Compound & Theory & Remark & Result \\
\hline
zirconium lanthanum oxynitride glass (Zr$_{0.54}$La$_{0.46}$O$_{1.493}$N$_{0.185}$) & r2SCAN+rVV10 & a learned potential made the glass; this method failed its lab check; its conductivities tend to be low & thermal conductivity at 100 K from Allen-Feldman theory 0.424 W m⁻¹ K⁻¹; thermal conductivity at 150 K from Allen-Feldman theory 0.580 W m⁻¹ K⁻¹; thermal conductivity at 200 K from Allen-Feldman theory 0.689 W m⁻¹ K⁻¹; thermal conductivity at 250 K from Allen-Feldman theory 0.762 W m⁻¹ K⁻¹; thermal conductivity at 400 K from Allen-Feldman theory 0.872 W m⁻¹ K⁻¹; thermal conductivity at 500 K from Allen-Feldman theory 0.904 W m⁻¹ K⁻¹ \\
Sn$_{0.72}$Al$_{0.28}$O$_{1.86}$ glass & r2SCAN+rVV10 & a learned potential made the glass; this method failed its lab check; its conductivities tend to be low & thermal conductivity at 100 K from Allen-Feldman theory 0.415 W m⁻¹ K⁻¹; thermal conductivity at 150 K from Allen-Feldman theory 0.577 W m⁻¹ K⁻¹; thermal conductivity at 200 K from Allen-Feldman theory 0.695 W m⁻¹ K⁻¹; thermal conductivity at 250 K from Allen-Feldman theory 0.780 W m⁻¹ K⁻¹; thermal conductivity at 400 K from Allen-Feldman theory 0.920 W m⁻¹ K⁻¹; thermal conductivity at 500 K from Allen-Feldman theory 0.964 W m⁻¹ K⁻¹ \\
Al$_{0.61}$Zr$_{0.39}$O$_{1.7}$ glass & r2SCAN+rVV10 & a learned potential made the glass; this method failed its lab check; its conductivities tend to be low & thermal conductivity at 600 K from Allen-Feldman theory 1.43 W m⁻¹ K⁻¹ \\
Si$_{0.41}$Na$_{0.32}$Al$_{0.27}$O$_{1.39}$ glass & r2SCAN+rVV10 & a learned potential made the glass; this method failed its lab check; its conductivities tend to be low & thermal conductivity at 100 K from Allen-Feldman theory 0.432 W m⁻¹ K⁻¹; thermal conductivity at 150 K from Allen-Feldman theory 0.587 W m⁻¹ K⁻¹; thermal conductivity at 200 K from Allen-Feldman theory 0.692 W m⁻¹ K⁻¹; thermal conductivity at 250 K from Allen-Feldman theory 0.765 W m⁻¹ K⁻¹; thermal conductivity at 400 K from Allen-Feldman theory 0.892 W m⁻¹ K⁻¹; thermal conductivity at 500 K from Allen-Feldman theory 0.936 W m⁻¹ K⁻¹ \\
amorphous B55Si45 oxide & r2SCAN+rVV10 & a learned potential made the glass; the cells have voids; this method failed its lab check; its conductivities tend to be low & thermal conductivity at 100 K from Allen-Feldman theory 0.344 W m⁻¹ K⁻¹; thermal conductivity at 150 K from Allen-Feldman theory 0.470 W m⁻¹ K⁻¹; thermal conductivity at 200 K from Allen-Feldman theory 0.564 W m⁻¹ K⁻¹; thermal conductivity at 250 K from Allen-Feldman theory 0.637 W m⁻¹ K⁻¹; thermal conductivity at 400 K from Allen-Feldman theory 0.783 W m⁻¹ K⁻¹; thermal conductivity at 500 K from Allen-Feldman theory 0.844 W m⁻¹ K⁻¹ \\
Se$_{0.79}$Ga$_{0.21}$ glass & r2SCAN+rVV10 & a learned potential made the glass; this method failed its lab check; its conductivities tend to be low & thermal conductivity at 100 K from Allen-Feldman theory 0.139 W m⁻¹ K⁻¹; thermal conductivity at 150 K from Allen-Feldman theory 0.147 W m⁻¹ K⁻¹; thermal conductivity at 200 K from Allen-Feldman theory 0.151 W m⁻¹ K⁻¹; thermal conductivity at 250 K from Allen-Feldman theory 0.152 W m⁻¹ K⁻¹; thermal conductivity at 400 K from Allen-Feldman theory 0.154 W m⁻¹ K⁻¹; thermal conductivity at 500 K from Allen-Feldman theory 0.155 W m⁻¹ K⁻¹ \\
amorphous Al73Nb27 oxide & r2SCAN+rVV10 & a learned potential made the glass; this method failed its lab check; its conductivities tend to be low & thermal conductivity at 600 K from Allen-Feldman theory 1.40 W m⁻¹ K⁻¹ \\
Sn$_{0.65}$In$_{0.29}$W$_{0.06}$O$_{1.92}$ glass & r2SCAN+rVV10 & a learned potential made the glass; this method failed its lab check; its conductivities tend to be low & thermal conductivity at 600 K from Allen-Feldman theory 0.894 W m⁻¹ K⁻¹ \\
Al$_{0.79}$Sr$_{0.21}$O$_x$ glass & r2SCAN+rVV10 & a learned potential made the glass; this method failed its lab check; its conductivities tend to be low & thermal conductivity at 600 K from Allen-Feldman theory 1.23 W m⁻¹ K⁻¹ \\
Zr$_{0.35}$Al$_{0.27}$Ti$_{0.21}$Si$_{0.17}$O$_{1.86}$ glass & r2SCAN+rVV10 & a learned potential made the glass; this method failed its lab check; its conductivities tend to be low & thermal conductivity at 600 K from Allen-Feldman theory 1.21 W m⁻¹ K⁻¹ \\
Ga$_{0.67}$In$_{0.18}$Zn$_{0.09}$Al$_{0.06}$O$_{1.45}$ glass & r2SCAN+rVV10 & a learned potential made the glass; this method failed its lab check; its conductivities tend to be low & thermal conductivity at 100 K from Allen-Feldman theory 0.459 W m⁻¹ K⁻¹; thermal conductivity at 150 K from Allen-Feldman theory 0.610 W m⁻¹ K⁻¹; thermal conductivity at 200 K from Allen-Feldman theory 0.712 W m⁻¹ K⁻¹; thermal conductivity at 250 K from Allen-Feldman theory 0.783 W m⁻¹ K⁻¹; thermal conductivity at 400 K from Allen-Feldman theory 0.894 W m⁻¹ K⁻¹; thermal conductivity at 500 K from Allen-Feldman theory 0.928 W m⁻¹ K⁻¹ \\
silicon lanthanum aluminum oxynitride glass (Si$_{0.58}$La$_{0.25}$Al$_{0.17}$O$_{0.804}$N$_{0.658}$) & r2SCAN+rVV10 & a learned potential made the glass; this method failed its lab check; its conductivities tend to be low & thermal conductivity at 600 K from Allen-Feldman theory 0.999 W m⁻¹ K⁻¹ \\